Computed values

With SCAN+rVV10, we obtain for elemental phosphorus [#166] a unit cell volume (hexagonal axes, 24 atoms) of 620.2 Å³. Calculations on CsCuZnTiSe$_{4}$ [#7] with HSEsol yield a unit cell volume (16 atoms) of 487.2 Å³. Calculations on L12 Ni$_{3}$Pt [#221] with r²SCAN yield a unit cell volume (4 atoms) of 47.52 Å³ and a volume per atom of 11.88 Å³. Calculations on HfTiGeSi$_{3}$ [#5] with GGA-PBE yield a unit cell volume of 188.5 Å³ and a number of formula units Z of 2. Calculations on cubic perovskite barium metastannate with LDA yield a unit cell volume of 68.05 Å³ and a number of atoms in the cell of 5. With GGA-PBE, we obtain for ErMn$_{8}$Si$_{3}$ [#15] a unit cell volume of 607.2 Å³ and a number of formula units Z of 4. Calculations on La$_{2}$InGaTe$_{5}$ [#36] with r²SCAN+rVV10 yield a unit cell volume of 1144 Å³ and a number of atoms in the cell of 36. Calculations on SrCaW2O8 [I-4] with SevenNet-l3i5 (machine-learned potential) yield a unit cell volume of 347.7 Å³ and a number of formula units Z of 2. With r²SCAN+rVV10, we obtain for Zn2Nb2Se5 [P3] a unit cell volume (45 atoms) of 967.5 Å³. Calculations on cadmium(II) telluride with PET-OMat-S (machine-learned potential) yield a unit cell volume (8 atoms) of 291.0 Å³. With B3LYP, we obtain for CsRbInBr5 [Pmmm] a unit cell volume of 355.3 Å³ and a number of atoms in the cell of 8. With r²SCAN+rVV10, we obtain for scandium oxyiodide [#59] a unit cell volume of 137.6 Å³ and a number of formula units Z of 2. Calculations on La$_{4}$MgMo$_{2}$O$_{12}$ [#12] with r²SCAN+U yield a unit cell volume (38 atoms) of 555.6 Å³. Calculations on Li$_{3}$Ag [#139] with r²SCAN yield a unit cell volume (Z = 2) of 133.6 Å³ and a volume per atom of 16.70 Å³. Calculations on SrMg5Sb2As2 [P-3m1] with r²SCAN+rVV10 yield a unit cell volume of 253.3 Å³ and a number of atoms in the cell of 10. Calculations on CsPb2Br2Cl3 [C2/c] with GGA-PBE yield a unit cell volume (Z = 4) of 1097 Å³. With r²SCAN, we obtain for NbRhGa [#189] a unit cell volume of 137.4 Å³ and a number of formula units Z of 3. With r²SCAN, we obtain for La$_{3}$Y$_{3}$In$_{3}$Mg$_{2}$Al [#44] a unit cell volume of 679.6 Å³ and a number of formula units Z of 2. Calculations on Na$_{4}$MgTe$_{2}$Cl$_{2}$ [#139] with GGA-PBE yield a unit cell volume (Z = 2) of 475.3 Å³. With r²SCAN+rVV10, we obtain for FrCuO [Cmcm] a unit cell volume of 313.7 Å³ and a number of atoms in the cell of 12. With MACE-MPA-0 (machine-learned potential), we obtain for Ba$_{2}$SrFeSn$_{2}$O$_{9}$ [#156] a unit cell volume of 209.5 Å³ and a number of formula units Z of 1. Calculations on Li3Ga2 [R-3m] with GGA-PBEsol (remark: doubtful) yield a unit cell volume (hexagonal axes) of 219.6 Å³ and a number of atoms in the cell of 15. Calculations on Ca4(CN2)N2 [Pnma] with r²SCAN+rVV10 yield a unit cell volume of 554.8 Å³ and a number of atoms in the cell of 36. Calculations on Ag$_{2}$ZnSiS$_{2}$Te$_{2}$ [#42] with PET-OMAD-S (machine-learned potential) yield a unit cell volume (32 atoms) of 782.1 Å³. With r²SCAN, we obtain for Zr$_{5}$PdZn$_{4}$ [#123] a unit cell volume (Z = 1) of 184.1 Å³. Calculations on lanthanum gallium oxide [#74] with GGA-PBEsol yield a unit cell volume (Z = 4) of 233.8 Å³. With r²SCAN+U, we obtain for CrMoF6 [R-3] a unit cell volume (hexagonal axes) of 308.6 Å³ and a number of atoms in the cell of 24. With r²SCAN, we obtain for SrPtAs$_{2}$O$_{5}$ [#59] a unit cell volume (Z = 2) of 281.5 Å³. With GGA-PBE, we obtain for SnWO$_{5}$ [#107] a unit cell volume (14 atoms) of 266.4 Å³. With r²SCAN, we obtain for TiTa$_{3}$B$_{4}$ [#25] a unit cell volume (Z = 1) of 88.32 Å³ and a volume per atom of 11.04 Å³. Calculations on Mn3Co4Al [Cmcm] with PET-OMat-S (machine-learned potential) yield a unit cell volume (32 atoms) of 367.2 Å³ and a volume per atom of 11.47 Å³. Calculations on Eu$_{3}$Au [#62] with r²SCAN yield a unit cell volume (Z = 4) of 549.8 Å³.